Formula & Symmetry & Theory & Harmonic phonon heat capacity at 298 K calculated with a machine-learned potential [J/(mol K)] \\
\hline
LaBiAl$_{2}$O$_{6}$ & R3, No. 146 & a learned potential, harmonic, at constant volume, on a structure that the potential relaxed and DFT didn't & 186 \\